CdZn₃S₄ [Amm2] by r2SCAN -> unit-cell volume 352.1 Å³, number of atoms in the cell 16
Sr2NiAl [R3m] by HISS+SOC -> volume of the unit cell (hexagonal axes) 392.6 Å³, number of formula units Z 3
chalcopyrite silver thiogallate [I4̄2d] by SevenNet-l3i5+D3(BJ) (machine-learned potential) -> unit cell volume (16 atoms) 341.1 Å³
TiHfSn₂O₆ [Pmm2] by PBE -> unit-cell volume 139.9 Å³, number of atoms in the cell 10
GdPdTl [P-62m] by r2SCAN -> unit-cell volume (Z = 3) 203.6 Å³, volume per atom 22.62 Å³
ZnHgBe₂Te₄ [Pmm2] by PBEsol -> conventional cell volume 210.1 Å³, number of atoms in the cell 8
Zn₅STe₄ [R3m] by MACE-MPA-0 (machine-learned potential) -> volume of the conventional unit cell (hexagonal axes) 839.0 Å³, number of atoms in the cell 30, volume per atom 27.97 Å³
Cu₁₅Pt [P6̄m2] by r2SCAN -> unit cell volume (16 atoms) 188.2 Å³
KSi₂P₃ [C2/c] by B3LYP -> conventional cell volume 2264 Å³, number of atoms in the cell 96
Al₃Rh [Cmcm] by PBEsol -> cell volume V 231.0 Å³, number of formula units Z 4
Rh₂Sb [Fm3̄m] by LDA -> volume of the unit cell (12 atoms) 208.0 Å³
rock-salt lithium iodide by PBEsol -> unit-cell volume 205.6 Å³, number of formula units Z 4